formula	space group	functional	result
Ga2GeO4	Ama2, #40	DFT-r2SCAN	electrons per atom (filled shells, Ga 4s) 0.5; band centre from the valence band top (filled shells, Ga 4s) -6.50 eV; electrons per atom (filled shells, Ga 4p) 0.8; band centre from the valence band top (filled shells, Ga 4p) -4.09 eV; electrons per atom (filled shells, Ge 4s) 1.5; band centre from the valence band top (filled shells, Ge 4s) -4.34 eV
Au4Y3Ge4	Immm, #71	DFT-r2SCAN	interband ε2 (3 eV) 19; interband ε2 (5 eV) 7.4